Computed values

Au3PdH [P4/nmm, No. 129] was studied in DFT (r2SCAN), where its volume of the unit cell (10 atoms) equals 142.5 Å³ and its volume per atom equals 14.25 Å³.
Within r2SCAN+U, MnLaSrO4 [I4mm, No. 107] is found to have a volume of the unit cell (Z = 2) of 188.9 Å³.
MnZrSb2 [C2/m, No. 12] was studied in DFT (r2SCAN), where its volume of the unit cell equals 379.5 Å³, its number of atoms in the cell equals 16 and its volume per atom equals 23.72 Å³.
LaOSe [P21/c, No. 14] was studied in DFT (r2SCAN), where its volume of the unit cell equals 263.5 Å³ and its number of atoms in the cell equals 12.
carborundum (SiC) [C2/c, No. 15] was studied in DFT (r2SCAN), where its volume of the unit cell (16 atoms) equals 165.1 Å³.
Within PET-MAD-S 1.6 (machine-learned potential), Ni2In-type dicobalt germanide is found to have a volume of the unit cell of 66.83 Å³, a number of formula units Z of 2 and a volume per atom of 11.14 Å³.
Sn4Cu3Au [C2/m, No. 12] was studied in DFT (PBEsol), where its volume of the unit cell equals 309.8 Å³, its number of formula units Z equals 2 and its volume per atom equals 19.36 Å³.
Within PET-OMat-S (machine-learned potential), W3IrPt2 [P4/mmm] is found to have a volume of the unit cell of 92.72 Å³ and a number of atoms in the cell of 6.
LuPaO4 [P4/mmm] was studied in DFT (r2SCAN), where its volume of the unit cell (Z = 1) equals 75.48 Å³.
C12Cl8N4O2 [C2/m, No. 12] was studied in r2SCAN+D4, where its volume of the unit cell equals 826.1 Å³, its number of formula units Z equals 2 and its volume per atom equals 15.89 Å³.
Within DFT-LDA, Sn5GeSi3C [Cm, No. 8] is found to have a volume of the unit cell (Z = 2) of 472.0 Å³ and a volume per atom of 23.60 Å³.
Sc3CrN [Pm-3m] was studied in DFT (PBEsol) (remark: not the ground state), where its volume of the unit cell (5 atoms) equals 84.67 Å³ and its volume per atom equals 16.93 Å³.